Simulation summary

According to r²SCAN, a (110) film of Ni4Zn (about 12 Å thick ({210} on the underlying cubic axes), with Co for the outermost Ni) has an electron work function of 4.25 eV.
At the PBEsol level, a (110) film of Ta2NbRu2Cu (about 8 Å thick, with Ni for the outermost Ru) shows an electron work function of 4.13 eV.
At the BEEF-vdW level, a (110) slab of Ru3CoNiAl5 in P4mm (thickness t = 6.3 Å) shows an electron work function of 4.96 eV.
According to LDA, the (110) surface of NbCrN in P4/nmm (10.6 Å film) has an electron work function of 4.10 eV.